DFT results

crystal & symmetry & case & method & remark & result \\
\hline
ZrMo2B2 & I4/mmm, No. 139 & - & r2SCAN meta-GGA & - & formation energy per atom -0.46 eV atom⁻¹ \\
Hg2InBi5 & Cm, No. 8 & - & r2SCAN+rVV10 & - & formation energy per atom 0.10 eV atom⁻¹ \\
MgCoRuP2 & I-4m2, No. 119 & - & r2SCAN meta-GGA & - & bare conduction-electron plasma energy E_p 3.71 eV; lowest plasmon energy 21.35 eV; solar absorptance α_s (opaque) 50 %; visible light transmittance of a 10 nm film 28 %; hyperbolic bandwidth 0.00 eV; mean ε2 over 800–2500 nm (interband only, no Drude term) 22 \\
Nb4O5(201) grown on BeS(111)B, coincidence cell 2 & - & - & r2SCAN+rVV10 & - & smallest cross-interface atomic separation 1.52 Å \\
Ag2SO4 & I-42m & electrons & r2SCAN + spin-orbit coupling & - & maximum PF/τ at 300 K 3.0 ×10¹⁰ W/(m K² s); maximum PF/τ at 600 K 8.2 ×10¹⁰ W/(m K² s); maximum PF/τ at 900 K 15 ×10¹⁰ W/(m K² s) \\
Y4HgTe3(201) & Cmmm, No. 65 & - & r2SCAN+rVV10 & - & WF 3.29 eV \\
C16H14O2S & P-1, No. 2 & - & r2SCAN+rVV10 & - & electron effective mass at 4° from [011] 6.8 m_0; electron effective mass at 26° from the b axis 7.8 m_0; conduction-band effective mass 8° off the bc-plane normal 35 m_0 \\
Sr4Sn2Se9 & Pbam, No. 55 & - & r2SCAN+rVV10 & - & occupation n_5s per Sn atom 1.3; occupied Sn 5s band center relative to the valence band maximum -7.78 eV; occupation n_5p per Sn atom 2.0; occupation n_4p per Se atom 4.9; occupied Se 4p band center relative to the valence band maximum -2.02 eV \\
Nb5RuPt4 & P4/mmm, No. 123 & - & r2SCAN meta-GGA & - & bulk modulus B 245 GPa \\
ScRu2Sb & Fm-3m, No. 225 & - & r2SCAN meta-GGA & - & shear modulus μ 115 GPa; elastic modulus 290 GPa \\
NaLi2SbBr6 & R3 & - & r2SCAN+rVV10 & - & magnitude of the Sb quadrupole coupling constant 17.1 MHz; highest ν_NQR(Sb) 5.12 MHz \\
LaRuRhP2 & I-4m2 & - & HSE06 hybrid DFT & - & electronic DOS in a window of about ±0.2 eV centered on the Fermi energy 0.258 states/eV per atom \\
Sr2ZnGe2Si & P63/mmc, No. 194 & - & r2SCAN meta-GGA & - & mean net atomic charge of Sr from Bader analysis 1.37 e; mean net atomic charge of Zn from Bader analysis -0.22 e; mean net atomic charge of Ge from Bader analysis -0.67 e; mean net atomic charge of Si from Bader analysis -1.18 e \\
CaNi3PdB & P6/mmm & - & r2SCAN meta-GGA & - & shortest Ni–B bond length 1.99 Å; shortest Ni–Pd bond length 2.61 Å; shortest Ca–Ni bond length 2.87 Å; shortest Ca–Pd bond length 2.93 Å \\
HfSn4S6Se4 & P3m1, No. 156 & under biaxial strain of -1.5% in the (0001) plane & HSE06+D3(BJ) & - & computed energy gap 0.79 eV \\
Sr2ScSnO6 & Fm-3m & - & r2SCAN meta-GGA & - & mean atomic volume 13.6 A^3/atom \\
Ru5Ni & P4/mmm, No. 123 & with the lattice vectors of Fe5Ni & PET-OMat-S (machine-learned potential) & - & frequency of the lowest Γ-point optical mode (negative values denote imaginary frequencies) 117.1 cm^-1 \\
Ti5TaCo4 & P4/mmm & - & r2SCAN meta-GGA & - & mean net atomic charge of Ti from Bader analysis 1.25 e; mean net atomic charge of Ta from Bader analysis -0.88 e; mean net atomic charge of Co from Bader analysis -1.34 e \\
Pb2MgCl6 & P42/mnm, No. 136 & - & r2SCAN+rVV10 & - & hole effective mass in the ab plane 3.2 m_0; m_h* along c 0.97 m_0 \\
Sr2Pt4Ga3Sn & P-4m2, No. 115 & - & r2SCAN meta-GGA & - & computed energy gap including spin-orbit interaction 0.00 eV \\
CsGeVCl6 & P312, No. 149 & - & r2SCAN+U+rVV10 & - & electric field gradient (EFG) V_zz at chlorine nuclei -8.84 ×10²¹ V/m²; electric field gradient asymmetry η at the chlorine nucleus 0.45; magnitude of the Cl quadrupole coupling constant 17.5 MHz; highest ν_NQR(Cl) 9.03 MHz \\
orthorhombic inverse perovskite Ca3SiO & Pnma, No. 62 & La-for-Ca substitution, growth environment most conducive to this defect, lattice site 4c (-0.0, 0.25, 0.04) & r2SCAN with HSE06 band edges & further charges may be stable & defect formation energy of the +1 charge state for E_F at the valence band edge 0.14 eV; defect formation energy of the 0 charge state for E_F at the valence band edge 0.75 eV \\
NbNiAs & Pnma & - & HSE06 + spin-orbit coupling & - & thermopower of the undoped material at 300 K assuming DOS-proportional scattering -14 uV/K; thermopower of the undoped material at 600 K assuming DOS-proportional scattering -12 uV/K; thermopower of the undoped material at 900 K assuming DOS-proportional scattering -9 uV/K \\
Cu2S (copper(I) sulfide) & P43212, No. 96 & - & r2SCAN + spin-orbit coupling & The undoped crystal's own electrons and holes change the coefficient by 10 μV/K or more up to 10¹⁹ per cm³ at 900 K, and the second set's often at heavier doping and lower temperature too. Those values, of which some even have their sign reversed, hang on the gap, and on giving electrons and holes the same relaxation time. r2SCAN usually makes a gap too narrow & undoped a-axis Seebeck coefficient at 600 K -557 uV/K; undoped a-axis Seebeck coefficient at 900 K -381 uV/K; Seebeck coefficient along c at zero doping and T = 600 K -554 uV/K; Seebeck coefficient along c at zero doping and T = 900 K -389 uV/K \\